When a two-dimensional crystal of Ga2Mg2S2Se3 is calculated with HISS, the E_vac − E_CBM is 3.5 eV.
When the (100) surface of Ca2Ge7O16 (space group P-4b2) (ending in O over O and Ge, from the bulk band edges) is calculated with HSE, the E_vac − E_CBM is 4.0 eV.
We ran HSE on the (331) vacancy-ordered double perovskite cesium tellurium bromide surface (terminated by 2 Br (out of CsBr3), with CsBr (out of CsBr3) and Te beneath, from the bulk band edges) and found that its E_vac − E_CBM is 4.1 eV.
We ran r2SCAN+rVV10 on the (10-1) surface of C18H12F4MnN2O6 (space group P-1) (ending in H (out of CH) over HO2F (out of CH2O2F), F (out of CNF), C and 2 C, from the bulk band edges) and found that its E_vac − E_CBM is 4.0 eV.
When the (010) monoclinic As4Ga2In3P surface (space group Cm, monoclinic) (slab thickness = 6.2 Å) is calculated with HSE, the E_vac − E_CBM is 4.4 eV.
We ran r2SCAN+rVV10 on the (010) surface of Cu(OH)F (space group P21/c) (ending in CuF over OH, from the bulk band edges) and found that its E_vac − E_CBM is 4.9 eV.
When the (101) surface of C28H24CoN4O10 (space group P-1) (ending in HO (out of CH2O) over C (out of C2ON), N (out of H2ON), H (out of H3O), C and CH2, from the bulk band edges) is calculated with r2SCAN+rVV10, the E_vac − E_CBM is 3.5 eV.
When the (10-11) surface of La2Si3O9 (space group P63/m) (ending in SiO over O, from the bulk band edges) is calculated with r²SCAN, the E_vac − E_CBM is 1.8 eV.
We ran HSE on the (110) monoclinic FO4PW surface (space group C2/c, monoclinic) (terminated by a half-occupied layer of W, with F beneath, from the bulk band edges) and found that its E_vac − E_CBM is 4.6 eV.
We ran optB88-vdW on the (11-20) surface of TlAsTe2 (space group R3m) (6.2 Å film) and found that its E_vac − E_CBM is 4.1 eV.
When the (10-11) rhombohedral yttrium carbodiimide surface (space group R-3c, rhombohedral) (CN2-terminated, with N beneath, from the bulk band edges) is calculated with r²SCAN, the E_vac − E_CBM is 2.5 eV.
When the (010) orthorhombic La2O5Zn2 surface (space group Pnma, orthorhombic) (terminated by a half-occupied layer of O, with Zn beneath, from the bulk band edges) is calculated with r²SCAN, the E_vac − E_CBM is 2.2 eV.